r2SCAN meta-GGA gives orthorhombic Ge₄Pb₃Si (space group Amm2, orthorhombic) a DOS within ~0.2 eV of EF of 0.149 states/eV per atom. PET-OMat-S (machine-learned potential) gives hexagonal La₂O₆ScY (space group P6̄m2, hexagonal) (-1% uniaxial deformation along [0001]) an elastic strain energy of 1.773 meV per atom and a uniaxial stress σ (positive in tension) of -2.905 GPa. DFT-LDA gives SiS2-type BeBr₂ an enthalpy of formation of -0.99 eV per atom. In the lab, it shows a formation enthalpy of -88.4 kcal/mol (298 K). r2SCAN meta-GGA predicts that orthorhombic Cs₂NpO₅Rb (space group Immm, orthorhombic) has an energy separation ΔE to the next valence band of 0.06 eV. r2SCAN+rVV10 shifted to the HSE06 gap predicts that monoclinic F₈H₁₁N (space group P2₁/c, monoclinic) has a refractive index n for 589 nm light polarised almost normal to the a–b plane of 1.32, a RI at 589 nm (along b) of 1.34 and a 589 nm refractive index along an indicatrix axis inclined at 5° to a of 1.34. HSE06 + spin-orbit coupling predicts that mobile holes (h⁺) in triclinic Sr(ClO₄)₂·4H₂O (space group P1̄, triclinic) (remark: The holes are so heavy that they may hop rather than move in bands, which the calculation assumes) has a Seebeck coefficient (1e+18 cm⁻³ doping, 900 K) of 899 μV/K, a Seebeck coefficient (1e+19 cm⁻³ doping, 900 K) of 701 μV/K, a Seebeck coefficient (1e+20 cm⁻³ doping, 900 K) of 502 μV/K and a Seebeck coefficient (1e+21 cm⁻³ doping, 900 K) of 305 μV/K. r2SCAN meta-GGA gives tetragonal AlMnMo₂Si₂Ti₂ (space group I4/m, tetragonal) a density of 6.10 g/cm3, an energy above the convex hull of competing phases of 90 meV per atom, a cohesive energy of 5.08 eV per atom and a DOS at the Fermi level of 0.56 per eV per atom. r2SCAN meta-GGA gives tetragonal FePd₂ (space group I4/mmm, tetragonal) a total magnetic moment per atom of 1.30 μ_B/atom. HSE06 hybrid DFT predicts that antisite Se on the Cd sublattice in orthorhombic ordered Hg₀.₂₅Cd₀.₇₅Se (space group Pmn2₁, orthorhombic) (Wyckoff position 2a (0, 0.83, 0.5)) has a transition level ε(+2/+1) measured from the VBM of 0.22 eV, a transition level ε(+2/+1) measured down from the CBM of 0.92 eV, a transition level ε(+1/0) measured from the VBM of 0.41 eV and a transition level ε(+1/0) measured down from the CBM of 0.73 eV. r2SCAN+rVV10 gives Sb2AsS4Cl (space group C2/m) an enthalpy of formation of -0.36 eV per atom. r2SCAN meta-GGA gives Ca2Ir2Ga3Al (space group Cm) a closest Ir–Al contact distance of 2.51 Å, a closest Ir–Ga contact distance of 2.54 Å and a closest Ca–Ir contact distance of 2.89 Å. r2SCAN meta-GGA gives triclinic Be₈Na₅O₁₁Rb (space group P1̄, triclinic) (at T = 300 K) a 50% quantile of the κL-weighted phonon frequency distribution for a 100 nm grain size of 242 cm-1 and a 90% quantile of the κL-weighted phonon frequency distribution for a 100 nm grain size of 606 cm-1. r2SCAN meta-GGA gives monoclinic F₅LiSn (space group C2/c, monoclinic) an incompressibility of 20 GPa. DFT (PBEsol) gives trigonal Al₃Fe₂ (space group P3̄m1, trigonal) (remark: not the ground state) a min. optical phonon freq. at Γ (imag. as negative) of 124.0 cm-1. r2SCAN with HSE06 band edges gives interstitial P in CuPt-ordered InGaP2 (space group R3m) an unpaired-electron count n_unp at a net charge of +1 of 0.00, an unpaired-electron count n_unp at a net charge of 0 of 1 and an unpaired-electron count n_unp at a net charge of -1 of 0.00. PET-MAD-S 1.6 (machine-learned potential) predicts that monoclinic AgHg₂LuS₂Se₂ (space group Cm, monoclinic) has a min. optical phonon freq. at Γ (imag. as negative) of 11.00 cm-1. r2SCAN meta-GGA gives orthorhombic BBaBiO₄ (space group Pnma, orthorhombic) a r2SCAN band gap without spin-orbit coupling of 4.16 eV. r2SCAN meta-GGA predicts that monoclinic CuLa₄O₇ (space group C2/m, monoclinic) (at T = 300 K) has a κL along a of 4.3 W/m-K, a κL along b of 4.5 W/m-K and a κL along c of 3.5 W/m-K. r2SCAN meta-GGA predicts that monoclinic AuBi₂Pd₆ (space group C2/m, monoclinic) has a density of states at the Fermi energy including spin-orbit interaction of 0.39 per eV per atom. r2SCAN+rVV10 predicts that tetragonal Ba₃S₆Sc₂ (space group I4/mmm, tetragonal) has an elastic tensor component C11 of 94.4 GPa, an elastic tensor component C12 of 48.5 GPa, an elastic tensor component C13 of 28.9 GPa, an elastic tensor component C33 of 92.1 GPa, an elastic tensor component C44 of 19.1 GPa and an elastic tensor component C66 of 40.1 GPa. r2SCAN meta-GGA predicts that a neutral Ge vacancy in ScFe6Ge4 (space group R-3m) (site 6c at 0 0 0.13, Ge-rich) has an energy of formation of 1.69 eV. r2SCAN and r2SCAN+rVV10 gives rhombohedral LaSbSrTe (space group R3m, rhombohedral) (remark: signs depend on the cell's orientation) an ionic contribution to the electro-optic coefficient r33 of -1.33 pm/V, an ionic contribution to the electro-optic coefficient r13 of -2.02 pm/V, an ionic contribution to the electro-optic coefficient r51 of -1.26 pm/V and an ionic contribution to the electro-optic coefficient r22 of 0.32 pm/V. PET-OMAD-S (machine-learned potential) gives tetragonal AsBaBe₂P (space group I4mm, tetragonal) a min. optical phonon freq. at Γ (imag. as negative) of 91.30 cm-1. optPBE-vdW predicts that the (100) surface of Y2MnAsO8 (space group I-4m2) (3.5 Å film) (remark: doubtful: it includes the strain energy of another functional's geometry) has a surface formation energy of 0.78 J/m2. DFT (PBEsol) predicts that V2Si (space group I4/mcm) (on the lattice of Mo2Si) has a min. optical phonon freq. at Γ (imag. as negative) of 111.1 cm-1. r2SCAN meta-GGA gives MgCo6P4 (space group P-6m2) an interband contribution to ε2 at 3 eV of 14 and an interband contribution to ε2 at 5 eV of 8.5. r2SCAN+rVV10 gives the (101) facet of orthorhombic Pd₂PrSn₄ (space group Pnma, orthorhombic) a surface formation energy of 0.90 J/m2. r2SCAN+U gives triclinic F₂MgMn₂O₈P₂ (space group P1̄, triclinic) a modulus of rigidity (G) of 57.7 GPa, an elastic modulus (E) of 144 GPa, a Poisson's ratio ν of 0.25, a density of 3.43 g/cm3, a K of 89.1 GPa and an elastic anisotropy index Aᵁ of 0.87. r2SCAN meta-GGA gives tetragonal Cu₂GaLaZn (space group I4̄m2, tetragonal) a Drude plasma frequency of 4.77 eV, an RMS Fermi velocity of 4.48 ×10⁵ m/s, a bulk resistivity × electron mean free path of 11.1 ×10⁻¹⁶ Ω m², a minimum plasma frequency of 3.91 eV, a highest plasma frequency ωp in any direction of 5.15 eV and a ρλ product along the best axis of 9.47 ×10⁻¹⁶ Ω m². r2SCAN meta-GGA gives a S-for-O substitution (site 1 of 4) in monoclinic HfO₄V (space group C2/m, monoclinic) (1-in-24 replacement) a lattice constant a of 13.03 Å, a b of 3.819 Å, a c-axis length of 6.665 Å, a doped-site bond distance d_avg, averaged over the 3 nearest neighbours of 2.427 Å and a relative change in mean atomic volume of 1.140 %. rev-vdW-DF2 gives chalcopyrite CuBSe2 (space group I-42d) an enthalpy of formation of -0.12 eV per atom. HSE06 hybrid DFT gives BaAu2Se2 (space group I41/amd) a computed minimum vertical gap between the valence and conduction bands of 2.23 eV, a bandgap calculated with spin–orbit coupling (SOC) of 2.14 eV and a computed lowest direct bandgap including spin-orbit interaction of 2.15 eV.